Calculated properties

DFT (r2SCAN) predicts that inverse perovskite La3InN ((001) biaxial strain, ε = +1.5%) has a frequency of the lowest Γ-point optical mode (negative values denote imaginary frequencies) of 78.86 1/cm.
DFT (r2SCAN) gives LaAlTeO6 (P-31c, trigonal) an average La vibrational frequency ωav of 120 1/cm, an average Al vibrational frequency ωav of 417 1/cm, an average Te vibrational frequency ωav of 266 1/cm and an average O vibrational frequency ωav of 469 1/cm.